Ta<sub>2</sub>RhZn [C2/m, No. 12] by DFT (r2SCAN) -> net moment 0.00 μB/formula unit
BiCdO<sub>2</sub>Br [P2<sub>1</sub>/m, No. 11] by r²SCAN+D4 -> net moment 0.00 μB/formula unit
Rb<sub>3</sub>Np(PO<sub>4</sub>)<sub>2</sub> [P-3m1, No. 164] by r²SCAN+U -> net moment 0.00 μB/formula unit
Ba<sub>5</sub>In<sub>4</sub>Te<sub>4</sub>S<sub>7</sub> [Imm2, No. 44] by DFT (r2SCAN) -> net moment 0.00 μB/formula unit
Sc2Ni11AuIn2 [I4/mmm] by DFT-PBEsol (remark: another spin order may be lower) -> net moment 1.30 μB/formula unit
CsCl-type cobalt monosilicide [Pm-3m, No. 221] by DFT-PBE -> net moment 0.53 μB/formula unit
MnAlSi [P4/nmm, No. 129] by DFT-PBEsol -> net moment 1.59 μB/formula unit
β-yttrium disilicate by DFT (r2SCAN) -> net moment 0.00 μB/formula unit
La-123 (Ba<sub>2</sub>LaCu<sub>3</sub>O<sub>7</sub>) [Pmmm, No. 47] by r²SCAN+rVV10 -> net moment 0.00 μB/formula unit
BeGa<sub>2</sub>Te<sub>2</sub> [I4<sub>1</sub>/amd, No. 141] by r²SCAN+rVV10 -> net moment 0.00 μB/formula unit
GeBrCl<sub>4</sub> [P-3, No. 147] by optB86b-vdW -> net moment 0.00 μB/formula unit
CuBSeS [I2<sub>1</sub>2<sub>1</sub>2<sub>1</sub>, No. 24] by DFT (r2SCAN) -> net moment 0.00 μB/formula unit
ZnGa<sub>4</sub>As<sub>4</sub>S [R3m, No. 160] by DFT (r2SCAN) -> net moment 0.00 μB/formula unit
Eu<sub>3</sub>HgSTe<sub>3</sub> [R3m, No. 160] by LDA+U (remark: another spin order may be lower) -> net moment 21.00 μB/formula unit
RbN [Immm, No. 71] by DFT (r2SCAN) -> net moment 0.00 μB/formula unit
trimanganese silicide (Mn<sub>3</sub>Si) [Pm-3m, No. 221] by DFT (LDA) -> net moment 4.35 μB/formula unit
LaCBr [C2/m, No. 12] by r²SCAN+rVV10 -> net moment 0.00 μB/formula unit
FeGe<sub>2</sub>SeTe<sub>2</sub> [Immm, No. 71] by hybrid DFT (HSE06) (remark: not the ground state) -> net moment 4.00 μB/formula unit
CrUSe<sub>3</sub> [Pnma, No. 62] by DFT (r2SCAN) -> net moment 6.0 μB/formula unit
LuIrP [Pnma, No. 62] by DFT (r2SCAN) -> net moment 0.00 μB/formula unit
monoclinic strontium aluminate by r²SCANh -> net moment 0.00 μB/formula unit
ScFe4Si2 [Pnnm] by DFT (r2SCAN) -> net moment 0.00 μB/formula unit
Bi<sub>2</sub>MnFeO<sub>6</sub> [R3, No. 146] by DFT (LDA) (remark: another spin order may be lower) -> net moment 7.00 μB/formula unit
Ti8N7 [P4332] by DFT-PBEsol -> net moment 0.00 μB/formula unit